## C5 Ge1 Si4 Sn2 [P3m1]
rev-vdW-DF2 results
cell volume (Z = 1): 167.4 Å³
volume per atom: 13.95 Å³

## F2 Nb5 O24 P4 Ta1 [P21/c]
r²SCAN+rVV10 results
cell volume: 1030 Å³
number of atoms in the cell: 72
volume per atom: 14.30 Å³

## C1 Ga1 Y3 [Pm-3m]
SevenNet-l3i5 (machine-learned potential) results
cell volume: 115.6 Å³
number of formula units Z: 1
volume per atom: 23.12 Å³

## zinc-blende BP [F-43m]
PET-OMAD-S (machine-learned potential) results
cell volume (8 atoms): 92.30 Å³

## D023 TiAl3
PET-OMat-S (machine-learned potential) results
cell volume: 252.9 Å³
number of formula units Z: 4

## Au1 Mo1 [Pmmn]
PBEsol results
cell volume (Z = 2): 64.71 Å³

## PtCu3 [P2/m]
EAM (force field) results
remark: doubtful: it relaxed to a cell whose proportions differ from the given one's by over 8%
cell volume (Z = 2): 96.54 Å³
volume per atom: 12.07 Å³

## C2 Hf1 Si1 [P63mc]
SevenNet-0 (machine-learned potential) results
cell volume (Z = 2): 102.5 Å³

## LiBeAs [P4/nmm]
r2SCAN results
cell volume: 87.41 Å³
number of formula units Z: 2

## 6H-SiC
PBE+D3(BJ) results
cell volume (12 atoms): 123.3 Å³
volume per atom: 10.28 Å³

## Al6 Cu2 La1 Y1 [Amm2]
HSE06 results
cell volume: 378.8 Å³
number of atoms in the cell: 20

## F4 Fe1 Li1 [I41/amd]
MACE-MPA-0 (machine-learned potential) results
remark: not the ground state
cell volume (24 atoms): 277.3 Å³
volume per atom: 11.56 Å³